Simulation summary

At the r2SCAN+rVV10 level, 1T-HfSe<sub>2</sub> [P-3m1] shows an a-axis thermal pressure coefficient at 300 K of 1.6 MPa/K, a b-axis thermal pressure coefficient at 300 K of 1.6 MPa/K and a temperature derivative of thermal pressure in the c direction at 300 K of 0.84 MPa/K. According to r2SCAN meta-GGA, Nb<sub>3</sub>CoS<sub>6</sub> [P6<sub>3</sub>22] has an a-axis thermal pressure coefficient at 300 K of 2.3 MPa/K, a b-axis thermal pressure coefficient at 300 K of 2.3 MPa/K and a temperature derivative of thermal pressure in the c direction at 300 K of 2.2 MPa/K. At the r2SCAN+rVV10 level, Cd3Te2S [P3m1] shows an a-axis thermal pressure coefficient at 300 K of 0.61 MPa/K, a b-axis thermal pressure coefficient at 300 K of 0.61 MPa/K and a temperature derivative of thermal pressure in the c direction at 300 K of 0.47 MPa/K.